Simulation summary

silver palladium gallium fluoride (Ag2PdGaF6) in #2 | r²SCAN | energy offset ΔE to the next same-spin valence band 0.12 eV
Rb3CmV2O8 in P-3m1 | r²SCAN | energy offset ΔE to the next same-spin valence band 0.07 eV
manganese platinum bromide (Mn2PtBr8) in #12 | r2SCAN+U+rVV10 | energy offset ΔE to the next same-spin valence band 0.00 eV